DFT results

| compound | symmetry | system | functional | remark | result |
|---|---|---|---|---|---|
| CdZn4S3Te2 | R3m | - | MVS | - | orientationally averaged effective hole mass (harmonic average) 0.391 m_0 |
| tetragonal CHN | I4mm, No. 107 | - | PBEsol+D3(BJ) | doubtful | orientationally averaged effective hole mass (harmonic average) 3.169 m_0 |
| triclinic C9H5N | P-1, No. 2 | at 4 GPa | r²SCAN+D3(BJ) | doubtful | orientationally averaged effective hole mass (harmonic average) 2.186 m_0 |
| trigonal Rb2KI3 | P-3m1, No. 164 | - | DFT (PBEsol) | - | orientationally averaged effective hole mass (harmonic average) 1.035 m_0; VRH shear modulus G 5.52 GPa; E_Hill 14.25 GPa; single-crystal elastic constant C11 18.43 GPa; single-crystal elastic constant C12 6.27 GPa |
| triclinic C3H6N10O3 | P1, No. 1 | - | r²SCAN+D3(BJ) | - | orientationally averaged effective hole mass (harmonic average) 1.895 m_0 |
| trigonal Ga7AlTe3Se5 | P3m1, No. 156 | -0.75% biaxial strain in the (0001) plane | r²SCAN+D3(BJ) | - | orientationally averaged effective hole mass (harmonic average) 0.350 m_0; energy difference ΔE with respect to the unstrained lattice 1.109 meV atom⁻¹; mean in-plane normal stress in the tension-positive convention -0.840 GPa |
| NaCu2InTiSe4 | P-42m | on the lattice of Cu2AgInTiSe4 | hybrid DFT (HSE06) | doubtful | orientationally averaged effective hole mass (harmonic average) 1.393 m_0 |
| triclinic CsGaBr3 | P-1, No. 2 | - | DFT (PBEsol) | doubtful | orientationally averaged effective hole mass (harmonic average) 1.279 m_0 |
| SeO3 | P-421c | at 6 GPa | rev-vdW-DF2 | doubtful | orientationally averaged effective hole mass (harmonic average) 4.420 m_0 |
| monoclinic Cu2CaSiS3Se | Cm, No. 8 | - | vdW-DF3-opt1 | - | orientationally averaged effective hole mass (harmonic average) 0.656 m_0 |
| Ga4AlP5 | R3m | +2.4% biaxial strain in the (0001) plane, other dimensions held | DFT (LDA) | - | orientationally averaged effective hole mass (harmonic average) 0.203 m_0 |
| rhombohedral ScZn3InO6 | R3m, No. 160 | - | r²SCAN+rVV10 | - | orientationally averaged effective hole mass (harmonic average) 1.121 m_0 |
| BaSn2Te3 | P-1 | - | DFT (r2SCAN) | - | orientationally averaged effective hole mass (harmonic average) 0.155 m_0 |
| orthorhombic Sr3CaGe2O8 | Amm2, No. 38 | - | DFT (PBEsol) | doubtful: it relaxed to a cell whose proportions differ from the given one's by over 8% | orientationally averaged effective hole mass (harmonic average) 1.284 m_0; excess enthalpy over a mechanical mixture of I4/mmm Ca2GeO4 and I4/mmm Sr2GeO4 7.962 meV atom⁻¹ |
| tetragonal B5N2P2As | I-4m2, No. 119 | - | GFN1-xTB (tight binding) | - | orientationally averaged effective hole mass (harmonic average) 0.355 m_0; VRH shear modulus G 163.4 GPa; E_Hill 389.4 GPa; single-crystal elastic constant C11 453.9 GPa; single-crystal elastic constant C12 47.42 GPa |
| BaV2F12 | P1 | - | vdW-DF | doubtful | orientationally averaged effective hole mass (harmonic average) 8.176 m_0 |